Simulation summary

* LuZrGa4 (space group I-4m2): r2SCAN total magnetic moment per formula unit 0.00 μB
* Y2Zr4C3N3 (space group P-3m1): r2SCAN magnetic moment 0.00 μB/formula unit
* tetragonal Co2AgAl (space group P4/mmm): rev-vdW-DF2 (remark: another spin order may be lower) total magnetization 2.01 μB per formula unit
* PtP2H2 (space group Pbca): r²SCAN+rVV10 total magnetization per formula unit 0.00 μB
* hexagonal LaFe2Ga (space group P63/mmc): optPBE-vdW (remark: another spin order may be lower) net magnetic moment 2.58 μB per formula unit
* tetragonal CuIn2Se4 (space group I-4): r²SCAN+rVV10 magnetic moment 0.00 μB per formula unit
* Cr5Si3 (space group I4/mcm): optB88-vdW magnetic moment 0.00 μB per formula unit
* rhombohedral Li2NiCoF6 (space group R3): r²SCAN+U magnetic moment 1.0 μB per formula unit
* Mn5Rh7Te2 (space group R-3m): r2SCAN magnetic moment 26.00 μB per formula unit
* β1-trinickel silicide: r2SCAN total magnetization 0.00 μB per formula unit
* tetragonal CaCo2P2 (space group I4/mmm): PBEsol total magnetic moment per formula unit 1.07 μB
* cubic PaCoSn (space group F-43m): r2SCAN magnetic moment 0.00 μB per formula unit
* hexagonal KLi3Eu2P3 (space group P-6m2): r2SCAN total magnetic moment per formula unit 0.00 μB
* rhombohedral Na4UPu3Se8 (space group R-3m): r²SCAN+rVV10 total spin moment 18.00 μB/formula unit
* PtCo4Ni3 (space group P3m1): PBEsol (remark: another spin order may be lower) magnetic moment per formula unit 8.73 μB
* tetragonal TiCoGa5 (space group P4/nmm): r2SCAN (remark: the magnetic order is undecided) total magnetic moment 0.00 μB/formula unit
* hexagonal TcBe3 (space group P63/mmc): PBE net magnetic moment 0.00 μB per formula unit
* tetragonal Cu4CdZnSn2S8 (space group P-42m): HSE06 magnetic moment 0.00 μB per formula unit
* cubic Hf6Be22B (space group Fm-3m): r2SCAN (remark: the magnetic order is undecided) magnetic moment 2.25 μB per formula unit
* triclinic NbSiSe4Br4 (space group P-1): LDA net magnetic moment 0.00 μB per formula unit
* Fe6Al2N (space group P4/mmm): HSE06 (remark: another spin order may be lower) net magnetic moment 12.25 μB per formula unit
* monoclinic Cs2RbAsTe3 (space group C2/c): r²SCAN+rVV10 total magnetic moment 0.00 μB/formula unit
* cubic CrRuFeGa (space group F-43m): LAK (remark: another spin order may be lower) total spin moment per formula unit 3.77 μB
* orthorhombic Cs2MnSiS4 (space group Fddd): r²SCAN+rVV10 net moment per formula unit 0.00 μB